Computed values

Q: What does PBEsol give for NaCrSe₂ [R3m] (remark: another spin order may be lower)?
A: The net magnetic moment is 3.0 μB/formula unit.

Q: What does r2SCAN give for BaCa₈La₂Y₂Hf₁₆Cu₆Te₁₂Se [P4/mmm]?
A: The total spin moment per formula unit is 0.00 μB.

Q: What does PBE+U give for Cd₇NiO₈ [Cm] (remark: another spin order may be lower)?
A: The magnetic moment per formula unit is 2.03 μB.

Q: What does r²SCAN+rVV10 give for MgIr₂ [Cmcm]?
A: The net magnetic moment is 0.00 μB per formula unit.

Q: What does LDA give for SrMn₂Sb₂ [P3̄m1] (remark: not the ground state)?
A: The total magnetic moment per formula unit is 4.75 μ_B.

Task: estimate the r2SCAN result for Al₂BiSb [Pmc2₁].
Answer: net magnetic moment 0.00 μB/formula unit

Q: What does r²SCANh give for Ga₂Al₅P₅S₃ [Pmc2₁]?
A: The magnetic moment per formula unit is 0.00 μB.

Q: What does r²SCAN+rVV10 give for BiAl₂AsO₆ [P3̄]?
A: The net moment per formula unit is 0.00 μB.

Q: What does r2SCAN give for Bi₂(CO₃)₂(SO₄) [P4̄2₁m]?
A: The total spin moment is 0.00 μB per formula unit.

Q: What does r²SCAN+SOC give for Mg₆NbV₂Pb₃ [C2/m] (remark: another spin order may be lower)?
A: The total magnetic moment per formula unit is 3.77 μB.

Task: estimate the HSE12s result for Rh₇Ni₅ [Pmm2] (remark: another spin order may be lower).
Answer: magnetic moment per formula unit 9.20 μB

Task: estimate the r2SCAN result for Ti₂V₃N₅ [P6̄m2] (remark: another spin order may be lower).
Answer: net magnetic moment 1.93 μB/formula unit

Q: What does v2-sregTM give for ZrVI₆ [P3̄1m] (remark: not the ground state)?
A: The magnetic moment per formula unit is 3.01 μB.

Q: What does r²SCAN+rVV10 give for BiSb3S6 [R3m]?
A: The total magnetic moment per formula unit is 0.00 μ_B.

Task: estimate the r²SCAN+D3(BJ)-ATM result for TiPd5Si4 [P4/mmm] (remark: another spin order may be lower).
Answer: net magnetic moment 1.16 μB per formula unit

Task: estimate the r²SCAN+rVV10 result for Cd2Sn2Sb3P [C2].
Answer: magnetic moment 0.00 μB/formula unit

Task: estimate the r2SCAN result for C15 TmPt₂ (remark: 4f moments left out).
Answer: magnetic moment 0.00 μB per formula unit

Q: What does r2SCAN give for Nb₈Ru [I4/mmm]?
A: The total spin moment is 0.00 μB per formula unit.

Q: What does r2SCAN give for MgBeF₄ [P6₂22]?
A: The total spin moment is 0.00 μB/formula unit.

Q: What does r2SCAN give for AuCu3-type UGe₃?
A: The total spin moment is 0.00 μB per formula unit.

Q: What does PBEsol give for CrCdO6I [P-31c] (remark: another spin order may be lower)?
A: The magnetic moment is 2.94 μB per formula unit.

Q: What does r2SCAN give for chromium(III) vanadate [I4₁md]?
A: The magnetic moment per formula unit is 3.0 μB.

Task: estimate the r²SCAN+rVV10 result for LaScC₂ [P2₁/c].
Answer: magnetic moment 0.00 μB per formula unit

Q: What does r2SCAN give for Ca₂BiHfO₆ [R3]?
A: The magnetic moment is 0.00 μB/formula unit.

Q: What does HSE06 give for NaLu₂NbO₆ [Pnnm]?
A: The total magnetic moment is 0.00 μB per formula unit.

Task: estimate the r²SCAN+D4 result for Bi₃Al₂Te₃I₃Br₆ [Cm].
Answer: net moment per formula unit 0.00 μB

Q: What does r2SCAN give for BaSeS [P2₁3]?
A: The magnetic moment per formula unit is 0.00 μB.

Task: estimate the r²SCAN+rVV10 result for AcCuCl₄ [P6̄].
Answer: total magnetic moment 0.00 μB/formula unit

Q: What does r²SCAN+rVV10 give for In3Se4 [P1]?
A: The magnetic moment per formula unit is 0.00 μB.

Q: What does LMBJ give for Cu₂MnHfS₄ [I4̄2m]?
A: The total spin moment is 0.00 μB per formula unit.

Q: What does rVV10 give for Pt₄NiCu₃ [P4/mmm] (remark: another spin order may be lower)?
A: The total spin moment is 1.58 μB per formula unit.

Task: estimate the r²SCAN+rVV10 result for Cu(NH₃)₂Cl₂ [Cmcm].
Answer: net moment per formula unit 0.00 μB